Simulation summary

formula	space group	method	energy span of the magnon dispersion [meV]
monoclinic Na2Tl3RuO6	C2/m	r2SCAN	283